First-principles data

Formula	Symmetry	Case	Functional	Remark	Result	measured
HfZrBi	I4mm	-	DFT (r2SCAN)	-	hull distance 61 meV/atom; cohesive energy of the solid 5.05 eV atom⁻¹; Fermi-level density of states 0.59 per eV per atom; bare electronic specific heat coefficient γ 4.20 mJ/(mol K²); crystal density 11.42 g/cm3; SOC-corrected formation energy -0.238 eV atom⁻¹	-
non-crystalline 65.9SiO2·22B2O3·12.2ZnO	-	-	r²SCAN+rVV10	a learned potential made the glass; the cells have voids	vibrational contribution to the entropy at room temperature 1.76 k_B per atom; zero-point energy 110 meV/atom	-
Zn4Pd13Nd6	#229	-	DFT (r2SCAN)	-	hull distance 0.0 meV/atom; Fermi-level density of states 0.33 per eV per atom; bare electronic specific heat coefficient γ 17.7 mJ/(mol K²); crystal density 9.39 g/cm3	-
PtVSe2Te2	#164	on the lattice of TaPtSe2Te2	PBEsol+DMFT	-	electronic specific heat coefficient 23.148 mJ/(mol K²)	-
TiZr4O5	#12	-	PBEsol+DMFT	-	electronic specific heat coefficient 8.80 mJ/(mol K²)	-
hexagonal HfB2	-	-	r²SCAN with the coupling to phonons	-	γ (r2SCAN) 0.68 mJ/(mol K²)	Sommerfeld coefficient 0.999 mJ/(mol K²)
V3MoRu2	P4/mmm	-	DFT (r2SCAN)	-	hull distance 23 meV/atom; cohesive energy of the solid 5.67 eV atom⁻¹; Fermi-level density of states 0.73 per eV per atom; bare electronic specific heat coefficient γ 10.26 mJ/(mol K²); crystal density 9.13 g/cm3	-
RuCrTa2	#123	-	DFT (r2SCAN)	-	hull distance 0.0 meV/atom; cohesive energy of the solid 6.71 eV atom⁻¹; Fermi-level density of states 0.29 per eV per atom; bare electronic specific heat coefficient γ 2.72 mJ/(mol K²); crystal density 14.14 g/cm3; SOC-corrected formation energy -0.299 eV atom⁻¹	-
AgMnIn4S8	R3m	-	DFT (r2SCAN)	-	50 K vibrational entropy 59 J/(mol K); 100 K vibrational entropy 162 J/(mol K); 200 K vibrational entropy 337 J/(mol K); 298 K vibrational entropy 462 J/(mol K); 600 K vibrational entropy 696 J/(mol K); 1000 K vibrational entropy 872 J/(mol K)	-
Mn2HfP2	#139	-	PBEsol+DMFT	-	electronic specific heat coefficient 10.140 mJ/(mol K²)	-
Cu3AsS4	#26	-	PBEsol+DMFT	-	electronic specific heat coefficient 16.704 mJ/(mol K²)	-
non-crystalline Hf0.95Si0.05O0.8N0.8	-	-	r²SCAN+rVV10	a learned potential made the glass	vibrational contribution to the entropy at room temperature 2.45 k_B per atom; zero-point energy 69.5 meV/atom	-
NaCl-type LaS	-	-	DFT (r2SCAN)	-	superconducting pairing gap 0.051 meV; λ_L 40 nm; coherence length in the superconducting state 2100 nm; electronic specific heat coefficient γ including electron-phonon enhancement 4.1 mJ/(K² mol of formula units); spin-summed density of states at the Fermi energy 0.61 per eV per atom; unscreened plasma energy ħω_pl 5.8 eV	Sommerfeld coefficient 3.28 mJ/(mol K²)
Nb2Zr2CO3	#65	on the lattice of Zr2Nb2CN3	PBEsol+DMFT	-	electronic specific heat coefficient 9.280 mJ/(mol K²)	-
CaY5Ag6	Cmmm	-	DFT (r2SCAN)	-	hull distance 5 meV/atom; cohesive energy of the solid 3.64 eV atom⁻¹; Fermi-level density of states 0.60 per eV per atom; bare electronic specific heat coefficient γ 17.0 mJ/(mol K²); crystal density 6.54 g/cm3	-
Sc2Ce2Si2C	#139	-	DFT (r2SCAN)	-	hull distance 0.0 meV/atom; cohesive energy of the solid 5.52 eV atom⁻¹; Fermi-level density of states 0.36 per eV per atom; bare electronic specific heat coefficient γ 5.95 mJ/(mol K²); crystal density 4.69 g/cm3	-
LiH	Fm-3m	-	PET-OMAD-S (machine-learned potential)	doubtful	α_V/3 (300 K) 10.61 ppm/°C; Gruneisen gamma at room temperature 0.426; heat capacity at constant pressure (300 K) 27.56 J/(mol K); S_298.15 18.376 J/(mol K)	linear thermal expansion coefficient 35.2 10⁻⁶/K (298 K), heat capacity 27.87 J/(mol K) (298 K), standard entropy 20 J/(mol K) (298.15 K)
ZrHfCO	#123	-	DFT (PBEsol)	-	S_298.15 88.48 J/(mol K)	-
Rh2NiFe	#119	-	DFT (r2SCAN)	-	hull distance 58 meV/atom; cohesive energy of the solid 5.12 eV atom⁻¹; Fermi-level density of states 1.07 per eV per atom; bare electronic specific heat coefficient γ 10.08 mJ/(mol K²); crystal density 10.4 g/cm3	-
Al3Co6MoHf2	#123	-	PBEsol+DMFT	-	electronic specific heat coefficient 50.12 mJ/(mol K²)	-
CuAl2 with 1 of 8 Cu atoms replaced by Pd and 5 of 16 Al atoms by Bi	-	-	DFT (r2SCAN)	it fails the test of stability	volume change relative to the constituent elements -2.63 %; heat of formation 0.00432 eV/atom; E(compound) − E(competing phases) 0.23 eV/atom	-
CsCl-type CaPd	Pm-3m	-	DFT (r2SCAN)	-	Cv (T = 50 K) 23.4 J/(mol K); Cv (T = 100 K) 38.2 J/(mol K); Cv (T = 200 K) 46.2 J/(mol K); Cv (T = 298 K) 48.2 J/(mol K); Cv (T = 600 K) 49.4 J/(mol K); Cv (T = 1000 K) 49.8 J/(mol K)	-
Al12Zn3Pd	#123	-	DFT (r2SCAN)	-	hull distance 68 meV/atom; cohesive energy of the solid 3.29 eV atom⁻¹; Fermi-level density of states 0.34 per eV per atom; bare electronic specific heat coefficient γ 12.8 mJ/(mol K²); crystal density 4.18 g/cm3	-
TiHfO4	#141	-	PET-OMAD-S (machine-learned potential)	-	α_V/3 (300 K) 3.494 ppm/°C; Gruneisen gamma at room temperature 0.807; heat capacity at constant pressure (300 K) 113.22 J/(mol K); S_298.15 121.26 J/(mol K)	-
ZnAu4Mn	#12	-	DFT (r2SCAN)	-	hull distance 21 meV/atom; cohesive energy of the solid 3.28 eV atom⁻¹; Fermi-level density of states 0.30 per eV per atom; bare electronic specific heat coefficient γ 4.20 mJ/(mol K²); crystal density 15.19 g/cm3; SOC-corrected formation energy -0.225 eV atom⁻¹	-
FeBa12Si3S20	#6	-	r²SCAN+rVV10	-	Cv (T = 50 K) 306 J/(mol K); Cv (T = 100 K) 565 J/(mol K); Cv (T = 200 K) 752 J/(mol K); Cv (T = 298 K) 821 J/(mol K); Cv (T = 600 K) 875 J/(mol K); Cv (T = 1000 K) 889 J/(mol K)	-
AlCr4V	#123	-	PBEsol+DMFT	-	electronic specific heat coefficient 24.090 mJ/(mol K²)	-
Pt3Rh5	#119	-	PBEsol+DMFT	-	electronic specific heat coefficient 34.560 mJ/(mol K²)	-
Ni2HfSn	P63/mmc	-	DFT (r2SCAN)	-	hull distance 46 meV/atom; cohesive energy of the solid 5.23 eV atom⁻¹; Fermi-level density of states 0.71 per eV per atom; bare electronic specific heat coefficient γ 6.64 mJ/(mol K²); crystal density 11.05 g/cm3; SOC-corrected formation energy -0.500 eV atom⁻¹	Ni2HfSn (AlCu2Mn type, Fm-3m): density 11.35 g/cm³ (powder, X-ray density); Ni2HfSn (Heusler, Fm-3m): Sommerfeld coefficient 6.36 mJ/(mol K²)
In4ZnPd	#123	-	DFT (r2SCAN)	-	cohesive energy of the solid 2.79 eV atom⁻¹; Fermi-level density of states 0.35 per eV per atom; bare electronic specific heat coefficient γ 4.98 mJ/(mol K²); crystal density 7.82 g/cm3	-
Zr2Ni2Sn	P4/mbm	-	PBEsol+DMFT at 600 K with a fixed double counting	-	DMFT magnetic-ion character of the band-edge states (lesser of the two edge values, 0 if there is no gap or a broad band defines it) 0.00 %; electronic heat capacity coefficient by DMFT 6.75 mJ/(mol K²)	-
Co6P7O24	#11	-	r²SCAN+U	-	hull distance 11 meV/atom; Fermi-level density of states 0.16 per eV per atom; bare electronic specific heat coefficient γ 14.1 mJ/(mol K²); crystal density 3.74 g/cm3	-